{"formula": "2H-WS2", "case": "temperature: 300", "xc": "Boltzmann equation in r2SCAN+rVV10", "average phonon linewidth-to-frequency ratio at room temperature from the Boltzmann transport equation with r2SCAN [%]": 0.13, "off-diagonal share of the lattice thermal conductivity at room temperature from r2SCAN Boltzmann transport [%]": 0.02}
{"formula": "MgHg4Se5", "sg": "I-4m2", "xc": "Boltzmann equation in r2SCAN+rVV10", "average phonon linewidth-to-frequency ratio at room temperature from the Boltzmann transport equation with r2SCAN [%]": 16.56}